Calculated properties

At the PBEsol level, CdGaSbSe (R3m) (remark: doubtful: the gap is so narrow that the bands may be inverted) shows a hole conductivity effective mass (directional harmonic mean) of 0.050 m₀.